{"formula": "C2/m CuNbO3(110) on P63/mmc InSe(0001)", "xc": "r2SCAN+rVV10 with HSE06 band edges", "valence offset (film less substrate) [eV]": -0.66, "conduction offset (film less substrate) [eV]": 0.46}